{"compound": "CoS", "space_group": "P4/nmm", "method": "r2SCAN+rVV10", "energy above hull [meV/atom]": 134, "cohesive energy [eV/atom]": 4.39, "states at Fermi level [per eV per atom]": 0.53, "unenhanced Sommerfeld coefficient [mJ/(mol K²)]": 2.50, "density [g/cm³]": 4.82, "experiment": "CoS (P63/mmc): cohesive energy = 805 kJ/mol (heats of formation), density = 5.95 g/cm³"}
{"compound": "ScNiB₂", "space_group": "Pnma", "method": "r2SCAN meta-GGA", "energy above hull [meV/atom]": 34, "cohesive energy [eV/atom]": 5.96, "states at Fermi level [per eV per atom]": 0.35, "unenhanced Sommerfeld coefficient [mJ/(mol K²)]": 3.32, "density [g/cm³]": 5.05}
{"compound": "Hf₃CrCo₈", "space_group": "R3m", "method": "r2SCAN meta-GGA", "energy above hull [meV/atom]": 31, "cohesive energy [eV/atom]": 5.24, "states at Fermi level [per eV per atom]": 0.96, "unenhanced Sommerfeld coefficient [mJ/(mol K²)]": 27.1, "density [g/cm³]": 11.03, "formation energy with spin-orbit coupling [eV/atom]": -0.208}
{"compound": "LaPd₂Ga₂", "space_group": "P4/nmm", "method": "r2SCAN meta-GGA", "energy above hull [meV/atom]": 0.0, "cohesive energy [eV/atom]": 4.43, "states at Fermi level [per eV per atom]": 0.65, "unenhanced Sommerfeld coefficient [mJ/(mol K²)]": 7.60, "density [g/cm³]": 8.32}
{"compound": "HfSbAs", "space_group": "P4/nmm", "method": "r2SCAN meta-GGA", "energy above hull [meV/atom]": 130, "cohesive energy [eV/atom]": 4.56, "states at Fermi level [per eV per atom]": 0.43, "unenhanced Sommerfeld coefficient [mJ/(mol K²)]": 3.03, "density [g/cm³]": 9.80, "formation energy with spin-orbit coupling [eV/atom]": -0.640}
{"compound": "Hf2FeRu", "space_group": "P4/mmm", "method": "r2SCAN meta-GGA", "energy above hull [meV/atom]": 45, "cohesive energy [eV/atom]": 6.40, "states at Fermi level [per eV per atom]": 0.27, "unenhanced Sommerfeld coefficient [mJ/(mol K²)]": 2.56, "density [g/cm³]": 13.14, "formation energy with spin-orbit coupling [eV/atom]": -0.494}
{"compound": "Y₈As₃PTe₃", "space_group": "R-3m", "method": "r2SCAN+rVV10", "energy above hull [meV/atom]": 66, "cohesive energy [eV/atom]": 5.29, "states at Fermi level [per eV per atom]": 0.45, "unenhanced Sommerfeld coefficient [mJ/(mol K²)]": 15.8, "density [g/cm³]": 5.43, "formation energy with spin-orbit coupling [eV/atom]": -1.622}
{"compound": "Mg₄IrGe", "space_group": "C2/c", "method": "r2SCAN meta-GGA", "energy above hull [meV/atom]": 146, "cohesive energy [eV/atom]": 3.22, "states at Fermi level [per eV per atom]": 0.54, "unenhanced Sommerfeld coefficient [mJ/(mol K²)]": 7.62, "density [g/cm³]": 4.87, "formation energy with spin-orbit coupling [eV/atom]": -0.243}
{"compound": "TaOs3Be8", "space_group": "P3m1", "method": "r2SCAN meta-GGA", "energy above hull [meV/atom]": 0.0, "cohesive energy [eV/atom]": 5.62, "states at Fermi level [per eV per atom]": 0.22, "unenhanced Sommerfeld coefficient [mJ/(mol K²)]": 6.2, "density [g/cm³]": 11.46, "formation energy with spin-orbit coupling [eV/atom]": -0.399}
{"compound": "BaSr₅In₆", "space_group": "Cmmm", "method": "r2SCAN meta-GGA", "energy above hull [meV/atom]": 31, "cohesive energy [eV/atom]": 2.65, "states at Fermi level [per eV per atom]": 0.50, "unenhanced Sommerfeld coefficient [mJ/(mol K²)]": 14.2, "density [g/cm³]": 5.11}
{"compound": "LiIrPt₂", "space_group": "Cmmm", "method": "r2SCAN meta-GGA", "energy above hull [meV/atom]": 0.0, "cohesive energy [eV/atom]": 5.42, "states at Fermi level [per eV per atom]": 0.50, "unenhanced Sommerfeld coefficient [mJ/(mol K²)]": 4.72, "density [g/cm³]": 17.42, "formation energy with spin-orbit coupling [eV/atom]": -0.398}
{"compound": "ordered Ta₀.₅Nb₀.₅Au", "space_group": "Cmm2", "method": "r2SCAN meta-GGA", "energy above hull [meV/atom]": 50, "cohesive energy [eV/atom]": 5.43, "states at Fermi level [per eV per atom]": 0.65, "unenhanced Sommerfeld coefficient [mJ/(mol K²)]": 3.04, "density [g/cm³]": 15.71, "formation energy with spin-orbit coupling [eV/atom]": -0.141}
{"compound": "Cu2AuAsS4", "space_group": "I-42m", "method": "r2SCAN meta-GGA", "energy above hull [meV/atom]": 103, "cohesive energy [eV/atom]": 3.40, "states at Fermi level [per eV per atom]": 0.006, "unenhanced Sommerfeld coefficient [mJ/(mol K²)]": 0.120, "density [g/cm³]": 5.67, "formation energy with spin-orbit coupling [eV/atom]": -0.156}
{"compound": "MgRh3", "space_group": "I4/mmm", "method": "r2SCAN meta-GGA", "energy above hull [meV/atom]": 37, "cohesive energy [eV/atom]": 4.74, "states at Fermi level [per eV per atom]": 0.71, "unenhanced Sommerfeld coefficient [mJ/(mol K²)]": 6.64, "density [g/cm³]": 9.77}
{"compound": "Hf5Te4", "space_group": "I4/m", "method": "r2SCAN meta-GGA", "energy above hull [meV/atom]": 27, "cohesive energy [eV/atom]": 5.26, "states at Fermi level [per eV per atom]": 0.58, "unenhanced Sommerfeld coefficient [mJ/(mol K²)]": 12.33, "density [g/cm³]": 10.69, "formation energy with spin-orbit coupling [eV/atom]": -0.714}
{"compound": "MnGaAl", "space_group": "Amm2", "method": "r2SCAN meta-GGA", "energy above hull [meV/atom]": 59, "cohesive energy [eV/atom]": 3.39, "states at Fermi level [per eV per atom]": 0.43, "unenhanced Sommerfeld coefficient [mJ/(mol K²)]": 3.03, "density [g/cm³]": 5.16}
{"compound": "Y₄Bi₂AsTe", "space_group": "P2/m", "method": "r2SCAN+rVV10", "energy above hull [meV/atom]": 45, "cohesive energy [eV/atom]": 4.92, "states at Fermi level [per eV per atom]": 0.26, "unenhanced Sommerfeld coefficient [mJ/(mol K²)]": 4.88, "density [g/cm³]": 7.03, "formation energy with spin-orbit coupling [eV/atom]": -1.408}
{"compound": "TaNb₂Ir", "space_group": "Ama2", "method": "r2SCAN meta-GGA", "energy above hull [meV/atom]": 0.0, "cohesive energy [eV/atom]": 7.49, "states at Fermi level [per eV per atom]": 0.44, "unenhanced Sommerfeld coefficient [mJ/(mol K²)]": 4.16, "density [g/cm³]": 13.61, "formation energy with spin-orbit coupling [eV/atom]": -0.524}
{"compound": "Ag₂AuZn₅", "space_group": "I4/mmm", "method": "r2SCAN meta-GGA", "energy above hull [meV/atom]": 28, "cohesive energy [eV/atom]": 2.15, "states at Fermi level [per eV per atom]": 0.23, "unenhanced Sommerfeld coefficient [mJ/(mol K²)]": 4.32, "density [g/cm³]": 10.11, "formation energy with spin-orbit coupling [eV/atom]": -0.092}
{"compound": "Ba₆PtAgAu₂", "space_group": "R3", "method": "r2SCAN meta-GGA", "energy above hull [meV/atom]": 36, "cohesive energy [eV/atom]": 3.33, "states at Fermi level [per eV per atom]": 0.64, "unenhanced Sommerfeld coefficient [mJ/(mol K²)]": 15.0, "density [g/cm³]": 5.81, "formation energy with spin-orbit coupling [eV/atom]": -0.546}
{"compound": "Ag₃CuRh₂O₆", "space_group": "C2/m", "method": "r2SCAN meta-GGA", "energy above hull [meV/atom]": 0.0, "cohesive energy [eV/atom]": 4.04, "states at Fermi level [per eV per atom]": 0.04, "unenhanced Sommerfeld coefficient [mJ/(mol K²)]": 1.2, "density [g/cm³]": 7.68}
{"compound": "Ba₈Se₃S₄", "space_group": "C2/m", "method": "r2SCAN+rVV10", "energy above hull [meV/atom]": 31, "cohesive energy [eV/atom]": 4.78, "states at Fermi level [per eV per atom]": 0.35, "unenhanced Sommerfeld coefficient [mJ/(mol K²)]": 12.3, "density [g/cm³]": 4.49}
{"compound": "PdPtB", "space_group": "Pmn2₁", "method": "r2SCAN meta-GGA", "energy above hull [meV/atom]": 9, "cohesive energy [eV/atom]": 5.63, "states at Fermi level [per eV per atom]": 0.22, "unenhanced Sommerfeld coefficient [mJ/(mol K²)]": 1.56, "density [g/cm³]": 13.35, "formation energy with spin-orbit coupling [eV/atom]": -0.283}
{"compound": "Sc₇S", "space_group": "Cmcm", "method": "r2SCAN meta-GGA", "energy above hull [meV/atom]": 58, "cohesive energy [eV/atom]": 4.37, "states at Fermi level [per eV per atom]": 0.75, "unenhanced Sommerfeld coefficient [mJ/(mol K²)]": 14.08, "density [g/cm³]": 3.20}